Ba3Sr7Ga4 [C2/m, No. 12] by r²SCAN -> magnetization M 0.13 Bohr magnetons per atom
IrBiAs [P21/c] by r2SCAN shifted to the HSE06 gap -> zero-frequency electronic refractive index 5.15, electronic part of the relative permittivity (ε_el) 26.5, index of refraction n for 589 nm light 4.66, static electronic birefringence 0.967, birefringence at 589 nm 0.820, threshold energy for direct absorption of 1 per micrometer 0.64 eV
NbFe4Ru [F-43m] by r²SCAN -> formation energy from the elements -0.03 eV atom⁻¹
TiN (001) in contact with baddeleyite-structured ZrO2 (001) by r2SCAN+rVV10 -> interfacial separation 2.04 Å
V6Fe12Ga5Ge [Cmmm], double counting: fixed, bands: pbesol, kelvin: 600 by PBEsol+DMFT at 600 K with a fixed double counting, paramagnetic -> band gap of the paramagnetic state from DMFT 0.0 eV, DMFT quasiparticle mass enhancement m*/m_b 1.62, coefficient of the T-linear electronic heat capacity per formula unit in DMFT 65.1 mJ/(mol K²), largest PM-state long-lived site magnetic moment along one axis calculated with DMFT 0.31 μ_B, largest DMFT instantaneous local moment m_inst along the spin quantisation axis 1.77 μ_B
V2Rh3Pt3 [P-6m2] by r²SCAN -> small-sphere absorption in water over the 400–700 nm range 6.3 μm²/μm³, small-sphere absorption in water over the 700–1350 nm range 2.4 μm²/μm³
W5Si3 [I4/mcm, No. 140] by r²SCAN -> PDOS(E_F) of tungsten 5d orbitals per eV per atom of W 0.64, PDOS(E_F) of silicon 3p orbitals per eV per atom of Si 0.062
SmGaSb2 [C222_1, No. 20] by r²SCAN -> modulus of rigidity 38 GPa, Young's modulus of elasticity 96 GPa
Ba2RuO2Se2 [C2/m, No. 12], absolute temperature 300 K by r²SCAN -> median group velocity of heat-carrying phonons along the direction of highest thermal conductivity 1.4 km s⁻¹, median heat-carrier lifetime in the most thermally conductive direction 8.9 ps
Ti2CoAl4 [Cm, No. 8] by r2SCAN+rVV10 -> electronic density of states near the Fermi level (within about 0.2 eV) 0.661 states/eV per atom
P63/mcm Hf5Si3(0001) on Fm-3m AgBr(111) by r2SCAN+rVV10 -> shortest nearest-neighbour distance across the interface 2.57 Å, interface dipole barrier -1.99 eV
Y3TaN4 [Cmmm] by r²SCAN -> luminous transmittance of a 10 nm thick film 85 %, hyperbolic window width 0.00 eV, average interband contribution to Im(ε) in the 800–2500 nm range 10